Computed values

Ag10Si3S11 (P-1), Sr(Ag) defect, Wyckoff 2i, x = 0.39, y = 0.97, z = 0.3, growth conditions giving the defect its lowest formation energy by r2SCAN with HSE06 band edges (remark: further charges may be stable) -> defect formation energy with EF halfway between the VBM and CBM 1.10 eV
LiTlS (P4/nmm), Cl on S's site, in the growth that favours it most by r2SCAN+rVV10 with HSE06 band edges -> defect formation energy with EF halfway between the VBM and CBM -0.15 eV
KNdS2 (R-3m), interstitial S, in the growth that favours it most by r2SCAN+rVV10 with HSE06 band edges (remark: further charges may be stable) -> defect formation energy with EF halfway between the VBM and CBM 1.33 eV
orthorhombic MgGeN2 (Pna21), V(Mg) defect, in the growth environment that most promotes this defect by r2SCAN with HSE06 band edges -> defect formation energy with EF halfway between the VBM and CBM 5.37 eV
orthorhombic FeS2, V(Fe) defect, in the growth environment that most promotes this defect by r2SCAN with HSE06 band edges (remark: further charges may be stable) -> defect formation energy with EF halfway between the VBM and CBM 1.19 eV
Bi4V2O11 (P-1), Pb(Bi) defect, Wyckoff 2i, x = 0.26, y = 0.09, z = 0.35, growth conditions giving the defect its lowest formation energy by r2SCAN with HSE06 band edges -> defect formation energy with EF halfway between the VBM and CBM 1.22 eV
Cu2Al2Te3Se (C2), Te(Se) defect, in the growth environment that most promotes this defect by r2SCAN+rVV10 with HSE06 band edges -> defect formation energy with EF halfway between the VBM and CBM 0.00 eV
CsSi(P2O7)F (P21), Cl(O) defect, Wyckoff 2a (0.3, 0.39, 0.41), at the chemical potential limit that most favors the defect by r2SCAN with HSE06 band edges (remark: further charges may be stable) -> defect formation energy with EF halfway between the VBM and CBM 1.42 eV
Ca4AsPO (I4mm), C(As) defect, in the growth environment that most promotes this defect by r2SCAN with HSE06 band edges -> defect formation energy with EF halfway between the VBM and CBM 2.43 eV
Ba2InSbSe5 (Cmc21), Mg(In) defect, in the growth environment that most promotes this defect by r2SCAN+rVV10 with HSE06 band edges (remark: By its imaginary polar vibration the perfect crystal would distort at 0 K, and these numbers are for the undistorted form) -> defect formation energy with EF halfway between the VBM and CBM -0.10 eV
Y3BiO3 (C2/m), Mg(Y) defect, Wyckoff 4i, x = 0.13, y = 0, z = 0.9, growth conditions giving the defect its lowest formation energy by r2SCAN with HSE06 band edges (remark: further charges may be stable) -> defect formation energy with EF halfway between the VBM and CBM 0.13 eV
MgSn(BO3)2 (R-3), Sb on Sn's site, in the growth that favours it most by r2SCAN with HSE06 band edges -> defect formation energy with EF halfway between the VBM and CBM -0.15 eV
Sr3Ga2O6 (I4/mmm), V(Sr) defect, at (0, 0, 0.18), Wyckoff 4e, for the growth condition that minimizes the defect's E_f by r2SCAN with HSE06 band edges (remark: further charges may be stable) -> defect formation energy with EF halfway between the VBM and CBM 2.41 eV
CaIn2S4 (Cccm), Mg on In's site, in the growth that favours it most by r2SCAN with HSE06 band edges (remark: further charges may be stable) -> defect formation energy with EF halfway between the VBM and CBM 0.58 eV
PrErH2Cl4 (P-6m2), S(Cl) defect, Wyckoff position 2h (1/3, 2/3, 0.37), in equilibrium with the host's decomposition products by r2SCAN+rVV10 with HSE06 band edges -> defect formation energy with EF halfway between the VBM and CBM 1.88 eV
half-Heusler TaRuSb, Ge(Sb) defect, in the growth environment that most promotes this defect by r2SCAN with HSE06 band edges -> defect formation energy with EF halfway between the VBM and CBM 0.41 eV
RbGaCr2O8 (C2/m), O(i) defect, chemical potentials set by the host's decomposition products by r2SCAN with HSE06 band edges (remark: further charges may be stable) -> defect formation energy with EF halfway between the VBM and CBM 2.46 eV
MgCdZn2Te4 (I-42m), Al(Zn) defect, in the growth environment that most promotes this defect by r2SCAN+rVV10 with HSE06 band edges -> defect formation energy with EF halfway between the VBM and CBM 0.08 eV
orthorhombic Sb2S3, H(i) defect, in the growth environment that most promotes this defect by r2SCAN+rVV10 with HSE06 band edges -> defect formation energy with EF halfway between the VBM and CBM 0.84 eV
Zr2N2Se (P63/mmc), Dy(Zr) defect, in the growth environment that most promotes this defect by r2SCAN with HSE06 band edges -> defect formation energy with EF halfway between the VBM and CBM 0.66 eV
MgTa2O6 (P42/mnm), N on O's site, site 4f at 0.31 0.31 0, in the growth that favours it most by r2SCAN with HSE06 band edges (remark: further charges may be stable) -> defect formation energy with EF halfway between the VBM and CBM 1.69 eV
LaVO4 (P21/c), N on O's site, site 4e at 0.34 0.61 0.02, in the growth that favours it most by r2SCAN with HSE06 band edges (remark: further charges may be stable) -> defect formation energy with EF halfway between the VBM and CBM 2.31 eV
ordered Ga0.75Al0.25P (P-43m), P(i) defect, in the growth environment that most promotes this defect by r2SCAN with HSE06 band edges -> defect formation energy with EF halfway between the VBM and CBM 3.74 eV
wolframite-type GaTaO4, Ga(Ta) defect, in the growth environment that most promotes this defect by r2SCAN with HSE06 band edges (remark: further charges may be stable) -> defect formation energy with EF halfway between the VBM and CBM 1.35 eV
orthorhombic SiAs2 (Pbam), O on As's site, site 4g at 0.17 0.29 0, in the growth that favours it most by r2SCAN+rVV10 with HSE06 band edges -> defect formation energy with EF halfway between the VBM and CBM 2.56 eV
CuGa2AsTe2 (I-4m2), V(Cu) defect, in the growth environment that most promotes this defect by r2SCAN+rVV10 with HSE06 band edges -> defect formation energy with EF halfway between the VBM and CBM -0.19 eV
BaMg5As4 (P-3m1), Mg(Ba) defect, in the growth environment that most promotes this defect by r2SCAN with HSE06 band edges -> defect formation energy with EF halfway between the VBM and CBM 0.53 eV
Sr2MgTeO6 (C2/m), La(Sr) defect, in the growth environment that most promotes this defect by r2SCAN with HSE06 band edges (remark: further charges may be stable) -> defect formation energy with EF halfway between the VBM and CBM -0.55 eV
BaCuSF (P4/nmm), F(S) defect, in the growth environment that most promotes this defect by r2SCAN with HSE06 band edges (remark: further charges may be stable) -> defect formation energy with EF halfway between the VBM and CBM 1.95 eV
Zn2SiO4 (I-42d), Al on Zn's site, in the growth that favours it most by r2SCAN with HSE06 band edges -> defect formation energy with EF halfway between the VBM and CBM -0.45 eV
Mg2Ge3O8 (C2/m), Ge(i) defect, in the growth environment that most promotes this defect by r2SCAN with HSE06 band edges -> defect formation energy with EF halfway between the VBM and CBM 3.27 eV
monoclinic Cu2GeS3 (Cc), interstitial H, in the growth that favours it most by r2SCAN with HSE06 band edges -> defect formation energy with EF halfway between the VBM and CBM 1.63 eV